DFT results

We ran GGA-PBEsol on LiInSe2 (space group R-3m) and found that its cell volume (hexagonal axes, Z = 3) is 253.3 Å³.
We ran GGA-PBEsol on TiZrMoSi6 (space group P2) and found that its cell volume is 129.6 Å³ and its number of atoms in the cell is 9.
We ran r²SCAN+SOC on Ti2Te (space group P63/mmc) and found that its cell volume (6 atoms) is 121.1 Å³ and its volume per atom is 20.19 Å³.
We ran GGA-PBEsol on HfCo2B2 (space group I4/mmm) and found that its cell volume is 98.93 Å³ and its number of formula units Z is 2.
When Mg13Rh (space group C2/m) is calculated with r²SCAN, the cell volume is 592.8 Å³ and the number of formula units Z is 2.
We ran r²SCAN+rVV10 on AgBi3 (space group P-3m1) and found that its cell volume is 2220 Å³, its number of atoms in the cell is 72 and its volume per atom is 30.84 Å³.
We ran r²SCAN+rVV10 on CsRb4CuP2 (space group P63/mmc) and found that its cell volume is 561.0 Å³ and its number of formula units Z is 2.
When RuAl2 (space group Fddd) is calculated with r²SCAN, the cell volume is 329.8 Å³ and the number of atoms in the cell is 24.
We ran PET-MAD-S 1.6 (machine-learned potential) on CuAl2SbSe2 (space group I-4m2) and found that its cell volume (12 atoms) is 289.3 Å³.
When VMoP2 (space group P3m1) is calculated with GGA-PBEsol, the cell volume is 216.6 Å³ and the number of atoms in the cell is 16.
When Pt2B (space group P63/mmc) is calculated with HISS+SOC, the cell volume is 75.01 Å³, the number of formula units Z is 2 and the volume per atom is 12.50 Å³.
When Zr2C (space group P-3m1) is calculated with rev-vdW-DF2, the cell volume (3 atoms) is 51.39 Å³.
We ran r²SCAN on LaNb2Al4 (space group I4/mmm) and found that its cell volume is 271.5 Å³ and its number of atoms in the cell is 14.
We ran r²SCAN on Mg2RhP (space group Fm-3m) and found that its cell volume (16 atoms) is 246.6 Å³.
We ran GGA-PBE on diamond-cubic Ge (space group Fd-3m) and found that its cell volume is 191.8 Å³, its number of atoms in the cell is 8 and its volume per atom is 23.98 Å³.
When ZnZrNb2O8 (space group C2/c) is calculated with r²SCAN, the cell volume (48 atoms) is 538.6 Å³.
We ran r²SCAN+rVV10 on CsHgSbTe3 (space group Cmc21) and found that its cell volume is 877.7 Å³, its number of formula units Z is 4 and its volume per atom is 36.57 Å³.
We ran r²SCAN+rVV10 on FeZn5 (space group R32) (remark: not the ground state) and found that its cell volume (hexagonal axes) is 241.6 Å³ and its number of formula units Z is 3.
When SrMg4Ge3 (space group P4/mmm) is calculated with WC, the cell volume (8 atoms) is 181.7 Å³.
When Sr2RhH6 (space group Fm-3m) is calculated with r²SCAN, the cell volume is 437.8 Å³ and the number of formula units Z is 4.
When tetragonal Ru2Ge3 is calculated with MACE-MPA-0 (machine-learned potential), the cell volume is 311.5 Å³ and the number of formula units Z is 4.
When Au7GeSi (space group P3m1) is calculated with GGA-PBE, the cell volume (Z = 1) is 162.0 Å³.
We ran r²SCAN+U on NiPd2F9 (space group P321) and found that its cell volume (Z = 1) is 154.6 Å³.
When LaNbO3(O2) (space group P21/c) is calculated with r²SCAN+rVV10, the cell volume is 365.1 Å³ and the number of formula units Z is 4.